Simulation summary

PBEsol gives LaMg3 (P63/mmc) a phonon-limited basal-plane resistivity at 300 K of 134.5 μΩ·cm, a ρc (phonon-limited, 300 K) of 90.72 μΩ·cm, an EPC constant λ of 0.520 and a mean free path of electrons at 300 K of 2.334 nm. r2SCAN predicts that CaPdCuGa (R3m) has a phonon-limited basal-plane resistivity at 300 K of 9.743 μΩ·cm, a ρc (phonon-limited, 300 K) of 40.75 μΩ·cm, an EPC constant λ of 0.522 and a mean free path of electrons at 300 K of 8.053 nm. r2SCAN gives ordered Mg0.5Cd0.5Y (P4mm) a phonon-limited basal-plane resistivity at 300 K of 34.79 μΩ·cm, a ρc (phonon-limited, 300 K) of 62.43 μΩ·cm, an EPC constant λ of 0.592 and a mean free path of electrons at 300 K of 3.978 nm. PBEsol predicts that InGa2 (R-3m) has a phonon-limited basal-plane resistivity at 300 K of 17.42 μΩ·cm, a ρc (phonon-limited, 300 K) of 11.81 μΩ·cm, an EPC constant λ of 0.906 and a mean free path of electrons at 300 K of 7.104 nm.